[PET-OMAD-S (machine-learned potential)] InGa3PBiSb2 (Cm): cell volume V (Z = 2) = 452.8 Å³